| formula | space group | theory | remark | total magnetic moment [μB/formula unit] |
|---|---|---|---|---|
| NaV2O4 | C2/c | optB86b-vdW | - | 0.00 |
| Ba$_{2}$P$_{7}$Br | P2$_{1}$/m | DFT-r2SCAN | - | 0.00 |
| Sn$_{3}$GeO$_{5}$ | P2$_{1}$ | DFT-r2SCAN | - | 0.00 |
| Ag$_{2}$Mg$_{7}$Cd$_{4}$I$_{18}$Br$_{6}$ | P312 | r²SCAN+rVV10 | - | 0.00 |
| Sc$_{4}$Sb$_{3}$Se | Cmmm | DFT-r2SCAN | - | 0.00 |
| Ca$_{3}$NiN | Cmcm | DFT-r2SCAN | - | 0.00 |
| CuFeC$_{2}$O$_{6}$ | R$\bar{3}$ | DFT-r2SCAN | - | 5.0 |
| Ba$_{18}$Y$_{11}$BiMo$_{6}$O$_{54}$ | P$\bar{1}$ | DFT-r2SCAN | - | 0.00 |
| hexagonal HoInO$_{3}$ | - | DFT-r2SCAN | 4f moments left out | 0.00 |
| Ni$_{2}$Pt | C2/c | DFT-r2SCAN | - | 2.00 |
| Mg$_{2}$LaCo$_{9}$ | R$\bar{3}$m | DFT-PBE | doubtful | 12.56 |
| Ag2MnSnSe4 | I-4 | DFT-r2SCAN | - | 0.00 |
| CuScP$_{2}$Se$_{6}$ | P$\bar{3}$1c | r²SCAN+rVV10 | - | 0.00 |
| Ac$_{2}$CuGa$_{3}$ | P6/mmm | DFT-r2SCAN | - | 0.00 |
| Ca$_{6}$ScCr(BO$_{3}$)$_{6}$ | R$\bar{3}$ | DFT-HSE06 | the magnetic order is undecided | 3.00 |
| LaYMn$_{2}$O$_{6}$ | P$\bar{3}$m1 | PBE+U | another spin order may be lower | 8.0 |
| CaMgCrO$_{4}$ | Fmm2 | DFT-PBEsol | not the ground state | 0.00 |
| Hg$_{2}$Mn$_{3}$O$_{8}$ | C2/m | r²SCAN+U | - | 0.00 |
| orthorhombic praseodymium cobalt copper boride Pr2Co3CuB4 | C222, #21 | SCAN+rVV10 | another spin order may be lower | 4.63 |
| Co2BiO6 | P-31m | DFT-PBEsol | - | 1.64 |
| In7AlAs8 | F-43m | DFT-r2SCAN | - | 0.00 |
| Na$_{4}$LiAu$_{3}$O$_{4}$ | Fmm2 | DFT-r2SCAN | - | 0.00 |
| MgGa$_{2}$I$_{8}$ | C2/m | r²SCAN+rVV10 | - | 0.00 |
| UIrAl | P-62m | optPBE-vdW | other calculations of this phase find no net moment | 1.70 |